Simulation summary

r²SCAN+rVV10 predicts that ZrLiKCl6 (P-31c, no. 163) has a volume of the conventional unit cell (18 atoms) of 491.2 Å³.
PBEsol gives orthorhombic copper germanium selenide a conventional cell volume (12 atoms) of 253.2 Å³ and a volume per atom of 21.10 Å³.
PET-OMat-S (machine-learned potential) gives Hg5S2Se2Te (R3m) a cell volume V (hexagonal axes, 30 atoms) of 913.4 Å³ and a volume per atom of 30.45 Å³.
r2SCAN gives Nb4W2TaMo3 (Amm2) a volume of the conventional unit cell of 335.7 Å³, a number of formula units Z of 2 and a volume per atom of 16.79 Å³.